Compound & Symmetry & Theory & Result \\
\hline
tetragonal RhSrSi & P4/nmm & GGA-PBE & total spin moment 0.00 μB per formula unit \\
orthorhombic Ca2OSe & Pnma & r²SCAN & total spin moment per formula unit 0.00 μB \\